Computed values

Cr4InAuS8 in No. 216
functional: DFT-r2SCAN
energy above hull (E_hull): 0.0 meV atom⁻¹
crystal binding energy relative to isolated atoms: 4.02 eV/atom
ρ_calc: 4.84 g/cc
ΔEf with SOC: -0.915 eV/atom

Ca2LaGa4 in Immm
functional: DFT-r2SCAN
real relative permittivity (n² − k²) at 633 nm: 1.4
imaginary relative permittivity (2nk) at 633 nm: 18

Li2SiTe2Se in Cmc21
functional: DFT-r2SCAN
ΔHf: -0.73 eV/atom

Na4U3HfN8 in R-3m
functional: DFT-r2SCAN
electric field gradient Vzz at Hf: 24.2 ×10²¹ V/m²
electric field gradient asymmetry η at the hafnium nucleus: 0.03
absolute value of eQV_zz/h at the hafnium nucleus: 1970 MHz
frequency of the uppermost Hf NQR line: 422 MHz

C16H30N4O2S2 in P-1
functional: r²SCAN+rVV10
mean C Bader volume: 8.2 Å^3
mean H Bader volume: 6.2 Å^3
mean O Bader volume: 15.9 Å^3
mean N Bader volume: 11.4 Å^3
mean S Bader volume: 30.7 Å^3

Zr3Se in P42/n
functional: DFT-r2SCAN
particle elongation (Gibbs–Wulff construction): 1
flatness of the crystal's equilibrium form: 1.02
dominant facet family's share of the equilibrium crystal shape (ECS) area: 25 %
average surface energy of the equilibrium crystal shape: 1.49 J/m^2
energy of formation of a 5 nm nanocrystal: -0.548 eV/atom
Wadell sphericity of the Wulff polyhedron: 0.96

CoNaPO4 in No. 14, at 300 K
functional: r²SCAN+U
constant-volume heat capacity: 2.10 MJ/(m³ K)

AuLi3O3 in No. 136
functional: DFT-r2SCAN
energy offset between the first and second valence bands: 0.12 eV

Sr2SiO4 in No. 70
functional: DFT-r2SCAN
average on-site force constant of Sr: 130 N/m
average on-site force constant of Si: 703 N/m
average on-site force constant of O: 247 N/m

InPtCe in No. 189
functional: DFT-r2SCAN
average net Bader charge per Ce atom: 1.49 e
average net Bader charge per Pt atom: -1.61 e
average net Bader charge per In atom: 0.11 e

Au2CaSrAs2 in No. 189
functional: r²SCAN+rVV10
modulus of elasticity in shear: 27 GPa
Young's modulus E: 71 GPa

UHSBr in No. 160
functional: r²SCAN+rVV10 shifted to the HSE06 gap
ordinary refractive index at 589 nm: 3.59
index of refraction along c at a wavelength of 589 nm: 2.24